Within DFT-r2SCAN, SnPtLa4 [P2_1/m] is found to have a formation energy per atom of -0.77 eV/atom.

Within DFT-HSE06, Pt5Ni3Si4 [I-42m] (I-42m ordering, 58% unlike pairs) (remark: doubtful: it includes the strain energy of another functional's geometry) is found to have a formation energy per atom of -0.68 eV/atom.

TaNbCu3In3 [P4mm] was studied in r²SCAN+SOC, where its formation energy per atom equals 0.18 eV/atom.

ordered Mg0.2Hg0.8S0.4Se0.6 [Imm2] was studied in PET-MAD-S 1.6 (machine-learned potential), where its formation energy per atom equals -0.48 eV/atom.

Within DFT-r2SCAN, Co2La2P2N [C2/m] is found to have a formation energy per atom of -1.09 eV/atom.

ordered Mg0.5Cd0.25Zn0.25Te [R3m] was studied in DFT-r2SCAN, where its formation energy per atom equals -0.80 eV/atom.

SnGe12Si [R3m] was studied in BEEF-vdW (remark: doubtful: it includes the strain energy of another functional's geometry), where its formation energy per atom equals 0.05 eV/atom.

SnAgTlS3 [Pnma] was studied in DFT-r2SCAN, where its formation energy per atom equals -0.42 eV/atom.

Within DFT-r2SCAN, Al3Ga2Ca2Ba [P6_3/mmc] is found to have a formation energy per atom of -0.47 eV/atom.

Within PET-MAD-S 1.6 (machine-learned potential), Zn6AgTi [P4/mmm] is found to have a formation energy per atom of -0.13 eV/atom.

Within DFT-r2SCAN, Ga2MoO10Se2 [Pnma] is found to have a formation energy per atom of -1.57 eV/atom.

As measured, CuFeO2 (R-3m) has a formation enthalpy of -512.9 kJ/mol (298 K). Within BEEF-vdW, rhombohedral cuprous ferrite is found to have a formation energy per atom of -0.96 eV/atom.

ordered ScZr1.5Ti1.5P2 [Pmn2_1] (2/2 superlattice) was studied in DFT-r2SCAN, where its formation energy per atom equals -1.14 eV/atom.

HfScGe [I4/mmm] was studied in DFT-r2SCAN, where its formation energy per atom equals -0.67 eV/atom.

Al2GaP3 [P31m] was studied in DFT-HSE06, where its formation energy per atom equals -0.66 eV/atom.

SnCuBa [C2/m] was studied in DFT (LDA) (remark: doubtful: it includes the strain energy of another functional's geometry), where its formation energy per atom equals -0.42 eV/atom.

Within DFT-r2SCAN, C15 Pt2Ce is found to have a formation energy per atom of -1.13 eV/atom.

Within DFT-PBEsol, monoclinic sodium antimony disulfide (starting from the P-1 structure) is found to have a formation energy per atom of -0.72 eV/atom.

TlSnI3 [R-3] was studied in DFT (LDA) (remark: doubtful: it includes the strain energy of another functional's geometry), where its formation energy per atom equals -0.78 eV/atom.

ordered Pd2Si0.5Ge0.5 [Imma] was studied in DFT-HSE06, where its formation energy per atom equals -0.73 eV/atom.

Within PBEsol+D3, ordered SrMgZn0.5Hg1.5Si2 [Cm] (remark: doubtful: it includes the strain energy of another functional's geometry) is found to have a formation energy per atom of -0.24 eV/atom.

When P2Te3O11 (P21/c) is measured, the formation enthalpy is -2594.4 kJ/mol, or -1.6806 eV/atom (298 K). P2Te3O11 [P2_1/c] was studied in DFT-r2SCAN, where its formation energy per atom equals -1.62 eV/atom.

Within DFT-r2SCAN, SnCdCuO4 [Imma] is found to have a formation energy per atom of -1.36 eV/atom.

Within r²SCAN+rVV10, NdOI [P4/nmm] is found to have a formation energy per atom of -2.99 eV/atom.